Calculated properties

Task: estimate the PET-OMat-S (machine-learned potential) result for Mg₂AuGaSe₄ (magnesium gold gallium selenide) (space group I-42m).
Answer: cell volume (Z = 2) 418.0 Å³

Q: What does PET-MAD-S 1.6 (machine-learned potential) give for GeHf₂O₈Ti (space group P2)?
A: The unit cell volume is 149.1 Å³ and the number of atoms in the cell is 12.

Q: What does r2SCAN meta-GGA give for CuSe2O5 (space group C2/c)?
A: The conventional cell volume is 456.0 Å³ and the number of atoms in the cell is 32.

Q: What does r2SCAN meta-GGA give for CaMg₂As₂ (calcium magnesium arsenide) (space group P-3m1)?
A: The unit cell volume (5 atoms) is 116.5 Å³.

Q: What does GGA-PBEsol give for ordered In₀.₅Ga₀.₅AlO₃ (space group Cm)?
A: The volume of the unit cell (20 atoms) is 215.1 Å³.

Task: estimate the r2SCAN meta-GGA result for AgCu(SeO3)2 (space group P21/c).
Answer: unit-cell volume 253.0 Å³ and number of formula units Z 2

Task: estimate the r²SCAN+rVV10 result for Rb₃Mg₂PbBi₃ intermetallic (space group Pmmn).
Answer: cell volume V 679.5 Å³, number of formula units Z 2 and volume per atom 37.75 Å³

Task: estimate the r2SCAN meta-GGA result for Ta₆Ni₃Pt intermetallic (space group Amm2).
Answer: conventional cell volume (20 atoms) 311.5 Å³